* Lu4CoB13 (space group P4/mnc): r²SCAN mean Bader charge on lutetium atoms 1.73 e, mean Bader charge on cobalt atoms -0.10 e, mean Bader charge on boron atoms -0.52 e